r2SCAN+U predicts that triclinic Ni₇(PO₄)₆ (space group P1̄) has a product of resistivity and electron mean free path along the least favourable axis of 155 ×10⁻¹⁶ Ω m² and a degree of spin polarization of the current of 100 %. HISS+SOC predicts that the (010) facet of tetragonal Hf₂Ni₂AlSb (space group I4̄2d) (10.5 Å thin film) has a calculated direct band gap of 0.257 eV. r2SCAN+U gives rhombohedral Co₂CrTi₃(PO₄)₆ (space group R3) a magnetization M of 0.28 μB/atom. HSE06 predicts that tetragonal Pt₂Si (space group I4/mmm) (sheared by +3.6% between the [110] and [001] axes) has a lowest Γ-point phonon frequency excluding acoustic modes (imaginary reported as negative) of 140.0 cm^-1. r2SCAN gives tetragonal Ca₅Ag₂Cd (space group I4/mcm) (remark: metallic, and in good metals electrons carry most of the heat) a K/μ of 2.15, a longitudinal sound velocity of 3.70 km/s, a S-wave velocity VS of 1.98 km/s, an average acoustic velocity of 2.21 km/s, a Debye temperature (ΘD) of 211 K and a κL,min of 0.44 W/m-K. r2SCAN gives orthorhombic Mg₆Pd₅Au (space group Cmmm) an average atomic basin volume of magnesium from Bader analysis of 5.5 Å3, an average atomic basin volume of palladium from Bader analysis of 26.0 Å3 and an average atomic basin volume of gold from Bader analysis of 28.7 Å3. r2SCAN predicts that orthorhombic Y₃Mg₂C (space group Cmmm) has an orbital-resolved DOS at EF for Y 4d (eV⁻¹ per Y atom) of 0.81 and an orbital-resolved DOS at EF for C 2p (eV⁻¹ per C atom) of 0.10. r2SCAN gives orthorhombic Mg₁₄MnSn (space group Amm2) a Vzz at the Mn nucleus of 1.60 ×10²¹ V/m², a Mn quadrupolar asymmetry parameter ηQ of 0.00, a size of the Mn NMR quadrupolar coupling CQ of 12.7 MHz, a highest pure quadrupole resonance frequency of manganese of 3.82 MHz, a Vzz at the Sn nucleus of 2.76 ×10²¹ V/m² and a Sn quadrupolar asymmetry parameter ηQ of 0.45. r2SCAN+SOC gives Li2SrP2O7 (space group R32) a spin-splitting energy ΔE (VB) of 9 meV and a spin splitting ΔCB of 0.00 meV. r2SCAN predicts that triclinic LaLu(BO₃)₂ (space group P1̄) (temperature: 300) has a maximum over directions of the r2SCAN lattice thermal conductivity (LTC) at 300 K of 1.22 W/m-K, an isotropic average of the lattice thermal conductivity tensor at 300 K without isotopic disorder (phonon Boltzmann equation, r2SCAN meta-GGA) of 1.09 W/m-K, a 4ph scattering rate Γ_4ph normalised by the total rate for heat-carrying modes at 300 K (BTE with r2SCAN force constants) of 22.0 %, a phonon mean free path at 50% cumulative lattice thermal conductivity at 300 K (BTE, r2SCAN) of 3.8 nm, a lattice contribution to the thermal conductivity along a at 300 K (Boltzmann transport, r2SCAN functional) of 1.14 W/m-K and a lattice thermal conductivity along the b axis at 300 K (BTE, r2SCAN) of 0.95 W/m-K. LDA gives trigonal Nb₂VS₂Se₄ (space group P3m1) a density of states N(E) averaged over approximately EF ± 0.2 eV of 0.931 states/eV per atom, a spin polarization near the Fermi level of -9.38 % and a maximum site-projected spin moment of 0.343 Bohr magnetons. PBEsol gives delta-Gd₂Si₂O₇ (space group Pnma) an electronic dielectric constant of 3.53, an ionic dielectric constant of 7.59, a refractive index n of 1.88, a birefringence Δn of 0.017, a R (below Eg) of 0.093 and an electronic part of the polarisability (αel) of 15.7 Å³ per formula unit.